Computed values

Formula; Symmetry; Theory; Result
Sc5Co4Si10; No. 127; r2SCAN; "stiffness coefficient c11 273 GPa; stiffness coefficient c12 73.1 GPa; stiffness coefficient c13 75.8 GPa; stiffness coefficient c33 257 GPa; stiffness coefficient c44 63.6 GPa; stiffness coefficient c66 83.6 GPa"
Hg3TeS2; No. 9; r2SCAN+rVV10; "stiffness coefficient c44 11.9 GPa; stiffness coefficient c55 10.9 GPa; stiffness coefficient c66 16.0 GPa; stiffness coefficient c15 6.0 GPa; stiffness coefficient c25 -5.6 GPa; stiffness coefficient c35 -1.0 GPa"
Sr2Cu2ZrSe5; No. 12; r2SCAN; "stiffness coefficient c44 24.9 GPa; stiffness coefficient c55 25.3 GPa; stiffness coefficient c66 37.2 GPa; stiffness coefficient c15 1.1 GPa; stiffness coefficient c25 1.4 GPa; stiffness coefficient c35 -2.1 GPa"
ZrNbAs; No. 62; r2SCAN; "stiffness coefficient c11 280 GPa; stiffness coefficient c12 136 GPa; stiffness coefficient c13 84.8 GPa; stiffness coefficient c22 246 GPa; stiffness coefficient c23 109 GPa; stiffness coefficient c33 310 GPa"
C8H6Cl2O2; No. 2; r2SCAN+rVV10; "stiffness coefficient c11 20.3 GPa; stiffness coefficient c12 5.4 GPa; stiffness coefficient c13 8.8 GPa; stiffness coefficient c22 28.9 GPa; stiffness coefficient c23 7.2 GPa; stiffness coefficient c33 31.5 GPa"
La2Ir4Ge3Si; No. 115; r2SCAN; "stiffness coefficient c11 230 GPa; stiffness coefficient c12 137 GPa; stiffness coefficient c13 124 GPa; stiffness coefficient c33 249 GPa; stiffness coefficient c44 69.7 GPa; stiffness coefficient c66 46.1 GPa"
CaLaFeCrO6; No. 7; r2SCAN+U; "stiffness coefficient c11 317 GPa; stiffness coefficient c12 128 GPa; stiffness coefficient c13 131 GPa; stiffness coefficient c22 288 GPa; stiffness coefficient c23 121 GPa; stiffness coefficient c33 309 GPa"
Ga2Ti5N3; R-3m; r2SCAN; "stiffness coefficient c11 340 GPa; stiffness coefficient c12 85.8 GPa; stiffness coefficient c13 122 GPa; stiffness coefficient c33 322 GPa; stiffness coefficient c44 134 GPa; stiffness coefficient c14 -8.8 GPa"
Fe2Ga9; P21/c; r2SCAN; "stiffness coefficient c44 69.6 GPa; stiffness coefficient c55 45.5 GPa; stiffness coefficient c66 60.2 GPa; stiffness coefficient c15 -20.4 GPa; stiffness coefficient c25 1.7 GPa; stiffness coefficient c35 -16.0 GPa"
Sc6As3Se2S; No. 12; r2SCAN; "stiffness coefficient c11 195 GPa; stiffness coefficient c12 35.1 GPa; stiffness coefficient c13 37.6 GPa; stiffness coefficient c22 169 GPa; stiffness coefficient c23 69.9 GPa; stiffness coefficient c33 163 GPa"
La2CoCu; No. 11; r2SCAN; stiffness coefficient c46 1.9 GPa
layered perovskite calcium pyroniobate; No. 4; r2SCAN; stiffness coefficient c46 -0.2 GPa
Mg2Ta2Ir3; No. 166; r2SCAN; "stiffness coefficient c11 306 GPa; stiffness coefficient c12 130 GPa; stiffness coefficient c13 98.1 GPa; stiffness coefficient c33 182 GPa; stiffness coefficient c44 68.1 GPa; stiffness coefficient c14 16.7 GPa"
Mn2ZrAl; No. 225; r2SCAN; "stiffness coefficient c11 119 GPa; stiffness coefficient c12 69.3 GPa; stiffness coefficient c44 78.5 GPa"
AgAu5Bi; No. 123; r2SCAN; "stiffness coefficient c11 117 GPa; stiffness coefficient c12 102 GPa; stiffness coefficient c13 96.9 GPa; stiffness coefficient c33 134 GPa; stiffness coefficient c44 21.5 GPa; stiffness coefficient c66 34.7 GPa"
CuPS4; No. 15; r2SCAN+rVV10; "stiffness coefficient c44 5.7 GPa; stiffness coefficient c55 22.5 GPa; stiffness coefficient c66 3.0 GPa; stiffness coefficient c15 41.1 GPa; stiffness coefficient c25 -0.5 GPa; stiffness coefficient c35 8.5 GPa"